| formula | symmetry | method | remark | calculated lowest direct band-gap energy E_dir [eV] |
|---|---|---|---|---|
| Ag6AsPSe8 | Pm | HSE06 | doubtful: the cells may differ in a second way, such as a distortion that only some of them made, so their differences needn't come from the stated change | 1.196 |